Q: What does HSE06 give for orthorhombic UO2Cl (space group Cmcm, no. 63)?
A: The calculated minimum vertical gap between the valence and conduction bands is 3.28 eV.

Q: What does HSE06 give for tetragonal Li2PbGeSe4 (space group I-42m, no. 121)?
A: The calculated minimum vertical gap between the valence and conduction bands is 2.50 eV, the calculated band gap in the presence of spin-orbit coupling is 1.51 eV and the calculated minimum vertical band gap in the presence of SOC is 1.60 eV.

Task: estimate the r2SCAN result for triclinic AgNp4O12 (space group P-1, no. 2).
Answer: calculated minimum vertical gap between the valence and conduction bands 0.92 eV and calculated band gap in the presence of spin-orbit coupling 0.39 eV

Task: estimate the HSE06 result for monoclinic Ti2SeS3 (space group Pm, no. 6).
Answer: calculated minimum vertical gap between the valence and conduction bands 0.48 eV, calculated band gap in the presence of spin-orbit coupling 0.21 eV and calculated minimum vertical band gap in the presence of SOC 0.43 eV